Crystal  Space group  Functional  Remark  Result
PtMn3S8  R-3m, No. 166  r²SCAN+rVV10  other calculations of this phase find no net moment  net magnetic moment 9.0 μB per formula unit
Zn3HgSe4  Pmn2_1, No. 31  r²SCAN+rVV10  -  total spin moment 0.00 μB per formula unit
NiZnF6  P312, No. 149  r²SCAN+rVV10  -  net magnetic moment 0.00 μB per formula unit
ThPS  Imma  DFT-r2SCAN  -  magnetic moment 0.00 μB per formula unit
lithium hexafluorosilicate  Fm-3m, No. 225  PBE0  -  total magnetic moment per formula unit 0.00 μB
VAgS2  P6_3/mmc, No. 194  DFT-r2SCAN  -  magnetic moment 0.00 μB per formula unit
Pd4TiLa2Sb3  P-4m2, No. 115  DFT-r2SCAN  -  total magnetic moment 1.16 μB/formula unit
AlSc  Pbam, No. 55  DFT-r2SCAN  -  net magnetic moment 0.00 μB/formula unit
Zn2Ag3Ca3  Cmcm, No. 63  DFT-r2SCAN  -  total spin moment 0.00 μB per formula unit
Tc3ScC  Pm-3m, No. 221  DFT-r2SCAN  -  total magnetic moment 2.35 μB per formula unit
Sr8Ti7O24  Cmce, No. 64  r²SCAN+U  -  magnetic moment per formula unit 0.00 μB
MnCdI4  C2/m, No. 12  r²SCAN+U+rVV10  -  net magnetic moment 0.00 μB per formula unit
Fe6ZrGe6  P6/mmm, No. 191  DFT-r2SCAN  other calculations of this phase find no net moment  net magnetic moment 14.42 μB/formula unit
ilmenite NiTiO3  R-3  DFT-r2SCAN  -  total magnetic moment 0.00 μB/formula unit
Sc4SiTe3  P2/c, No. 13  r²SCAN+rVV10  -  total spin moment 0.00 μB per formula unit
TiRh6Be5  Cmmm  DFT-r2SCAN  -  total magnetic moment per formula unit 0.00 μB
Mg5SiSb2  I-4m2, No. 119  r²SCAN+rVV10  -  magnetic moment 0.00 μB per formula unit
RaSi2O5  Pnma, No. 62  DFT-HSE06  -  total magnetic moment 0.00 μB per formula unit
PaOF3  C2  r²SCAN+rVV10  -  total magnetic moment per formula unit 0.00 Bohr magnetons
PdAu6  R-3m  DFT-PBEsol  -  magnetic moment 0.00 μB per formula unit
Ta7LuO19  P-6c2, No. 188  DFT-HSE06  -  magnetic moment 0.00 μB per formula unit
Mn4ZrHf  F-43m, No. 216  rev-vdW-DF2+SOC  another spin order may be lower  total magnetic moment per formula unit 2.67 Bohr magnetons
V2MoS4Se2  P-3m1, No. 164  rVV10+SOC  another spin order may be lower  net moment 1.40 μB/formula unit
InAu2Ti3  P4/mmm, No. 123  DFT-r2SCAN  -  net moment per formula unit 0.00 μB
NiMn2Se4  C2/m  r²SCAN+rVV10  -  magnetic moment 6.01 μB per formula unit
Mn3ScSi  P2_1/m, No. 11  DFT-r2SCAN  -  total magnetic moment 0.00 μB per formula unit
Ti5Li2B12  R-3m, No. 166  r²SCAN+rVV10  -  total magnetic moment 0.00 μB/formula unit
NO2IrF6  Cmmm, No. 65  r²SCAN+rVV10  -  total moment μ_tot 0.00 μB per formula unit
CsK2Cu3As2  R-3m  DFT-PBE  -  magnetic moment per formula unit 0.00 μB
CrCuF5  C2/c, No. 15  r²SCAN+U  the magnetic order is undecided  total magnetic moment per formula unit 0.00 Bohr magnetons
NiMg4O5  R-3m, No. 166  r²SCAN+U  the magnetic order is undecided  magnetic moment per formula unit 2.0 μB
BaLuO2Cl  Pnma  DFT-r2SCAN  -  total moment μ_tot 0.00 μB per formula unit